Calculated properties

- RbNbS2 [P63/mmc]: DFT-r2SCAN unit cell volume 170.0 Å³, number of formula units Z 2, volume per atom 21.25 Å³
- LuMoO4I [C2/m]: DFT-HSE06 unit cell volume (Z = 4) 529.9 Å³, volume per atom 18.93 Å³